- interface of Mg0.3125Zn0.6875O with zinc oxide, pseudomorphic on Mg0.3125Zn0.6875O(10−10): HSE06+SOC conduction band lineup (ZnO measured from Mg0.3125Zn0.6875O) -0.392 eV, calculated band gap of Mg0.3125Zn0.6875O 3.127 eV, calculated band gap of ZnO 2.473 eV
- Sr2HoNbO6 (P21/c, No. 14): r2SCAN electron effective mass along the b axis 0.92 m₀, electron mass 2° off the a-axis 1.0 m₀, electron effective mass me* at 2° from the (001) normal 1.2 m₀
- La12Ni6Bi (Im-3, No. 204): r2SCAN V/N 28.6 A^3/atom
- NbCrNi14 (P4/mmm, No. 123), silver-for-nickel substitution (site 1 of 5), 1 in 28: LDA near-Fermi-level density of states (DOS, window half-width ≈ 0.4 eV) 1.482 states/eV per atom, spin polarisation in the vicinity of the Fermi level -13.17 %, total magnetic moment per cell 4.057 Bohr magnetons, maximum spin magnetic moment on a single atom 0.382 Bohr magnetons
- ScZr2Sb (Cmcm, No. 63): r2SCAN Vzz at the Sc nucleus -3.27 ×10²¹ V/m², Sc quadrupolar asymmetry parameter ηQ 0.03, modulus of the scandium nuclear quadrupole coupling e²Qq/h 17.4 MHz, highest-frequency Sc NQR line 3.73 MHz, Vzz at the Sb nucleus -2.20 ×10²¹ V/m², Sb quadrupolar asymmetry parameter ηQ 0.17
- YInSn2 (I4/mmm): r2SCAN reflectance at 450 nm 72 %, reflectance at 550 nm 74 %, reflectance at 633 nm 73 %, reflectance at 650 nm 71 %
- Cs2TlAs3P4 (Cmc21, No. 36), (010) face: r2SCAN+rVV10 surface energy per unit area 0.22 J m⁻²
- Hf3TaN3 (R3m): optB86b-vdW (remark: doubtful: it includes the strain energy of another functional's geometry) formation enthalpy -1.46 eV/atom
- ZrW2O8 (Pmn21, No. 31): r2SCAN C44 42.9 GPa, C55 12.8 GPa, C66 31.6 GPa
- rh-In2O3, -4.5% uniaxial strain along [1-100], other dimensions held: BLYP calculated band gap 1.47 eV [lab value: unstrained In2O3 (corundum type, R-3c): band gap 3.0 eV (approximate)]
- TlAgTe2 (I-4m2, No. 119): HSE06+D3 calculated band gap 0.00 eV [lab value: TlAgTe2 (phase not stated): band gap 0.6 eV]
- LaSe2 (P21/c, No. 14), p-type transport: r2SCAN+SOC (remark: The undoped crystal's own electrons and holes change the coefficient by 10 μV/K or more up to 10¹⁸ per cm³ at 600 K and up to 10¹⁹ at 900 K, and the second set's often at heavier doping and lower temperature too. Those values hang on the gap, and on giving electrons and holes the same relaxation time. r2SCAN usually makes a gap too narrow. HSE06 gives these bands a gap of 0.66 eV) maximum PF/τ at 300 K 30 ×10¹⁰ W/(m K² s), maximum PF/τ at 600 K 58 ×10¹⁰ W/(m K² s), maximum PF/τ at 900 K 80 ×10¹⁰ W/(m K² s)